With r²SCAN, we obtain for SrLa₂Al₂TiO₉ (#158) a volume of the conventional unit cell (Z = 2) of 336.9 Å³.